| compound | symmetry | theory | strain at ultimate tensile strength (UTS) [%] | theoretical tensile strength σ$_{max}$ in the cubic [001] direction [GPa] |
|---|---|---|---|---|
| Fe4Rh3Ir9 | P-42m | DFT-r2SCAN | 12 | 24.0 |